monoclinic Sr2Ca(BO3)2 in #12 by r2SCAN -> vibrational entropy at 50 K 14 J/(mol K), vibrational entropy at 100 K 57 J/(mol K), vibrational entropy at 200 K 143 J/(mol K), vibrational entropy at 298 K 212 J/(mol K), vibrational entropy at 600 K 363 J/(mol K), vibrational entropy at 1000 K 492 J/(mol K)
hexagonal Mo2Co3Rh3 in #187 by r2SCAN -> energy above the convex hull 89 meV per atom, crystal binding energy relative to isolated atoms 5.28 eV per atom, density of states at the Fermi level 0.63 per eV per atom, Sommerfeld parameter γ from the bare DOS at E_F 11.76 mJ/(mol K²), theoretical density 10.79 g/cm^3
tetragonal CaMnNiGe2 in #119 by r2SCAN -> energy above the convex hull 28 meV per atom, crystal binding energy relative to isolated atoms 4.05 eV per atom, density of states at the Fermi level 0.39 per eV per atom, Sommerfeld parameter γ from the bare DOS at E_F 4.60 mJ/(mol K²), theoretical density 5.75 g/cm^3
tetragonal La2Ni3PdSb4 in #115 by r2SCAN -> energy above the convex hull 11 meV per atom, crystal binding energy relative to isolated atoms 4.41 eV per atom, density of states at the Fermi level 0.39 per eV per atom, Sommerfeld parameter γ from the bare DOS at E_F 9.1 mJ/(mol K²), theoretical density 8.33 g/cm^3, SOC-corrected formation energy -0.796 eV per atom
orthorhombic Ba5LaIn6 in #71 by r2SCAN -> energy above the convex hull 43 meV per atom, crystal binding energy relative to isolated atoms 2.93 eV per atom, density of states at the Fermi level 0.62 per eV per atom, Sommerfeld parameter γ from the bare DOS at E_F 17.5 mJ/(mol K²), theoretical density 5.63 g/cm^3
hexagonal Th3Ni5 in #189 by r2SCAN -> energy above the convex hull 1 meV per atom, crystal binding energy relative to isolated atoms 5.54 eV per atom, density of states at the Fermi level 0.57 per eV per atom, Sommerfeld parameter γ from the bare DOS at E_F 10.72 mJ/(mol K²), theoretical density 11.21 g/cm^3, SOC-corrected formation energy -0.432 eV per atom
tetragonal HfTi2In in #123 by PBEsol+DMFT -> Sommerfeld coefficient 10.620 mJ/(mol K²)
MgPtAu4 in C2/c by r2SCAN -> energy above the convex hull 77 meV per atom, crystal binding energy relative to isolated atoms 3.78 eV per atom, density of states at the Fermi level 0.34 per eV per atom, Sommerfeld parameter γ from the bare DOS at E_F 4.86 mJ/(mol K²), theoretical density 16.46 g/cm^3, SOC-corrected formation energy -0.269 eV per atom
tetragonal ScIrGaAl4 in #123 by r2SCAN -> energy above the convex hull 2 meV per atom, crystal binding energy relative to isolated atoms 4.75 eV per atom, density of states at the Fermi level 0.25 per eV per atom, Sommerfeld parameter γ from the bare DOS at E_F 4.20 mJ/(mol K²), theoretical density 5.83 g/cm^3, SOC-corrected formation energy -0.695 eV per atom
monoclinic AgSi2BO6 in #15 by r2SCAN -> heat capacity at constant volume (50 K) 28 J/(mol K), heat capacity at constant volume (100 K) 60 J/(mol K), heat capacity at constant volume (200 K) 113 J/(mol K), heat capacity at constant volume (298 K) 151 J/(mol K), heat capacity at constant volume (600 K) 210 J/(mol K), heat capacity at constant volume (1000 K) 233 J/(mol K)
trigonal V2C in #164 by r2SCAN -> heat capacity at constant pressure (T = 300 K) 55.8 J/(mol K), gravimetric heat capacity (T = 300 K) 0.491 J g⁻¹ K⁻¹, electronic part of the specific heat 0.9 J/(mol K) [lab value: V2C (phase not stated): heat capacity 58.68 J/(mol K) (300 K)]
monoclinic Ca13Al14 in #12 by r2SCAN -> energy above the convex hull 2 meV per atom, crystal binding energy relative to isolated atoms 3.16 eV per atom, density of states at the Fermi level 0.50 per eV per atom, Sommerfeld parameter γ from the bare DOS at E_F 31.9 mJ/(mol K²), theoretical density 2.14 g/cm^3
triclinic Ag2NOF7 in #1, element: O by a learned potential, harmonic, on a structure that the potential relaxed and DFT didn't -> MLIP ratio of the top to the bottom of the first phonon gap (1 if gapless) 1.37, MLIP zero-point energy E_ZPE 60.8 meV per atom, MLIP vibrational entropy S_vib at 298 K 300 J/(mol K), average vibrational frequency of O from a machine-learning potential 497 cm-1
LuNi4Al in F-43m by PBEsol+DMFT -> Sommerfeld coefficient 14.910 mJ/(mol K²)
rhombohedral Bi4Te3S3 in #160 by r2SCAN+rVV10 -> vibrational entropy at 50 K 87 J/(mol K), vibrational entropy at 100 K 200 J/(mol K), vibrational entropy at 200 K 351 J/(mol K), vibrational entropy at 298 K 447 J/(mol K), vibrational entropy at 600 K 618 J/(mol K), vibrational entropy at 1000 K 745 J/(mol K)
hexagonal Sm2Fe12P7 in #174 by r2SCAN -> energy above the convex hull 51 meV per atom, density of states at the Fermi level 0.52 per eV per atom, Sommerfeld parameter γ from the bare DOS at E_F 25.6 mJ/(mol K²), theoretical density 7.26 g/cm^3, net moment of the non-4f electrons 0.00 μB per formula unit
tetragonal La2Pt2Ag in #127 by r2SCAN -> energy above the convex hull 20 meV per atom, crystal binding energy relative to isolated atoms 5.42 eV per atom, density of states at the Fermi level 0.69 per eV per atom, Sommerfeld parameter γ from the bare DOS at E_F 8.10 mJ/(mol K²), theoretical density 10.63 g/cm^3, SOC-corrected formation energy -0.962 eV per atom
tetragonal Ca2Pd5Zn2Ga in #127 by r2SCAN -> energy above the convex hull 59 meV per atom, crystal binding energy relative to isolated atoms 3.71 eV per atom, density of states at the Fermi level 0.30 per eV per atom, Sommerfeld parameter γ from the bare DOS at E_F 7.2 mJ/(mol K²), theoretical density 7.90 g/cm^3
tetragonal MoSi in #129 by r2SCAN -> entropy S at T = 298.15 K 43.78 J/(mol K)
tetragonal MgNbAu2 in #123 by r2SCAN -> energy above the convex hull 77 meV per atom, crystal binding energy relative to isolated atoms 4.07 eV per atom, density of states at the Fermi level 0.66 per eV per atom, Sommerfeld parameter γ from the bare DOS at E_F 6.24 mJ/(mol K²), theoretical density 12.21 g/cm^3, SOC-corrected formation energy -0.351 eV per atom
rhombohedral La2CoSn in #160 by PBEsol+DMFT -> Sommerfeld coefficient 15.112 mJ/(mol K²)
rhombohedral CdGaAsS in #160 by PET-OMAD-S (machine-learned potential) -> lowest ω_opt(Γ) (< 0 if imaginary) 46.65 cm-1, directionally averaged linear coefficient of thermal expansion (CTE) at 300 K 6.202 ppm/K, linear thermal expansivity normal to the c-axis at 300 K 4.990 ppm/K, linear thermal expansion coefficient parallel to the c axis at 300 K 8.627 ppm/K, Grüneisen constant γ at 300 K 0.692, constant-pressure heat capacity (Cp) at 300 K 93.28 J/(mol K)
monoclinic Y2TiRh2 in #15 by r2SCAN -> energy above the convex hull 20 meV per atom, crystal binding energy relative to isolated atoms 5.50 eV per atom, density of states at the Fermi level 0.81 per eV per atom, Sommerfeld parameter γ from the bare DOS at E_F 9.50 mJ/(mol K²), theoretical density 6.85 g/cm^3
orthorhombic Ti2Ge in #62 by r2SCAN -> energy above the convex hull 68 meV per atom, crystal binding energy relative to isolated atoms 5.02 eV per atom, density of states at the Fermi level 0.63 per eV per atom, Sommerfeld parameter γ from the bare DOS at E_F 4.47 mJ/(mol K²), theoretical density 5.86 g/cm^3
monoclinic Ga2Te3 in #9 by r2SCAN+rVV10 -> vibrational entropy at 50 K 38.5 J/(mol K), vibrational entropy at 100 K 90.5 J/(mol K), vibrational entropy at 200 K 163.5 J/(mol K), vibrational entropy at 298 K 210.5 J/(mol K), vibrational entropy at 600 K 296.0 J/(mol K), vibrational entropy at 1000 K 359.0 J/(mol K) [lab value: Ga2Te3 (F-43m): standard entropy 53.2 cal/(mol K) (298 K)]
orthorhombic LaCu3Al2 in #63 by r2SCAN -> energy above the convex hull 19 meV per atom, crystal binding energy relative to isolated atoms 4.18 eV per atom, density of states at the Fermi level 0.43 per eV per atom, Sommerfeld parameter γ from the bare DOS at E_F 6.12 mJ/(mol K²), theoretical density 6.10 g/cm^3
amorphous Hf0.59Zr0.35Ba0.06O1.94 by r2SCAN+rVV10 (remark: a learned potential made the glass) -> lattice vibrational entropy at 300 K 2.44 k_B per atom, zero-point energy (ZPE) 66.6 meV per atom
orthorhombic Ca7Sn3N2 in #65 by r2SCAN -> energy above the convex hull 0.0 meV per atom, crystal binding energy relative to isolated atoms 3.78 eV per atom, density of states at the Fermi level 0.08 per eV per atom, Sommerfeld parameter γ from the bare DOS at E_F 2.2 mJ/(mol K²), theoretical density 3.83 g/cm^3, SOC-corrected formation energy -0.953 eV per atom
Ti3Fe2Pd in P4/mmm by r2SCAN -> energy above the convex hull 0.0 meV per atom, crystal binding energy relative to isolated atoms 4.92 eV per atom, density of states at the Fermi level 0.55 per eV per atom, Sommerfeld parameter γ from the bare DOS at E_F 7.68 mJ/(mol K²), theoretical density 7.06 g/cm^3
hexagonal CoWP2 in #194 by PBEsol+DMFT -> Sommerfeld coefficient 5.852 mJ/(mol K²)
monoclinic Ca2MnScO6 in #14 by r2SCAN+U -> energy above the convex hull 77 meV per atom, density of states at the Fermi level 0.76 per eV per atom, Sommerfeld parameter γ from the bare DOS at E_F 17.9 mJ/(mol K²), theoretical density 4.03 g/cm^3
monoclinic Rb2Te5 in #12 by PBEsol -> lowest ω_opt(Γ) (< 0 if imaginary) 42.21 cm-1, directionally averaged linear coefficient of thermal expansion (CTE) at 300 K 26.51 ppm/K, Grüneisen constant γ at 300 K 1.371, constant-pressure heat capacity (Cp) at 300 K 178.01 J/(mol K), entropy S at T = 298.15 K 368.34 J/(mol K)